DFT results

Formula & Space group & Functional & Result \\
\hline
orthorhombic GaI$_4$In & Pnna & r²SCAN+rVV10 & cell volume 958.3 Å³; number of formula units Z 4 \\
orthorhombic SSe$_3$Zn$_4$ & Pmn2$_1$ & r2SCAN & cell volume V 350.5 Å³; number of formula units Z 2 \\
CaWSe4 & P2/c & PBEsol & unit cell volume 291.7 Å³; number of atoms in the cell 12 \\
trigonal Al$_4$In$_2$N$_5$P & P3m1 & HSE06 & unit cell volume 161.0 Å³; number of formula units Z 1 \\